Calculated properties

We ran r²SCAN on Sr 3d core electrons in SrSi2 (strontium disilicide) in P4332, No. 212 (reference: strontium, in space group 225) and found that its binding energy EB (EF = 0) is 133.68 eV, its shift in binding energy is -0.52 eV, its initial-state contribution to the binding energy shift is -0.80 eV and its BE shift due to core-hole screening is 0.27 eV.
We ran r²SCAN on the Al 2p core level of B2 PdAl in Pm-3m (reference: aluminium, in space group 225) and found that its binding energy EB (EF = 0) is 73.20 eV, its shift in binding energy is 0.50 eV, its initial-state contribution to the binding energy shift is 0.18 eV and its BE shift due to core-hole screening is 0.32 eV.
When C 1s core electrons in Ta4C3N in Pm-3m, No. 221 is calculated with HSE06, the binding energy EB (EF = 0) is 282.84 eV.
When Rh 3d core electrons in ZrRh3B in Pm-3m, No. 221 (reference: rhodium, in space group 225) is calculated with r²SCAN, the binding energy EB (EF = 0) is 307.56 eV, the shift in binding energy is 0.36 eV, the initial-state contribution to the binding energy shift is 0.04 eV and the BE shift due to core-hole screening is 0.32 eV.
When Mo 3d core electrons in W7Mo in Im-3m, No. 229 (reference: molybdenum, in space group 229) is calculated with r²SCAN, the binding energy EB (EF = 0) is 227.86 eV, the shift in binding energy is -0.04 eV, the initial-state contribution to the binding energy shift is -0.06 eV and the BE shift due to core-hole screening is 0.01 eV.
We ran r²SCAN on Ta 4f core electrons in α-pentatantalum trisilicide (reference: tantalum, in space group 229) and found that its binding energy EB (EF = 0) is 22.34 eV, its shift in binding energy is 0.74 eV, its initial-state contribution to the binding energy shift is 0.63 eV and its BE shift due to core-hole screening is 0.11 eV.
When Zn 2p core electrons in Ba5Ag5Zn2 in C2/m, No. 12 (reference: zinc, in space group 194) is calculated with r²SCAN, the binding energy EB (EF = 0) is 1021.48 eV, the shift in binding energy is -0.32 eV, the initial-state contribution to the binding energy shift is -0.21 eV and the BE shift due to core-hole screening is -0.11 eV.
When Ge 3d5/2 core electrons in PtGe2 (platinum digermanide) in Pnnm, No. 58 is calculated with HSE06, the binding energy EB (EF = 0) is 28.60 eV.